Crystal & Space group & Functional & Hole mass 3° off [1−11] [m0] & Hole mass 17° off [11−1] [m0] & Hole mass 15° off [1−1−1] [m0] \\
\hline
SrIn2UBr8 (strontium indium uranium bromide) & P-1 & r²SCAN+U & 2.7 & 4.3 & 10 \\